| compound | space group | case | functional | remark | formation energy for EF in the middle of the band gap [eV] |
|---|---|---|---|---|---|
| Li2C6H4O8S2·2H2O | P-1 | lithium vacancy defect (VLi), assuming phase equilibrium with the bulk decomposition products | r2SCAN+rVV10 with HSE06 band edges | further charges may be stable | 0.49 |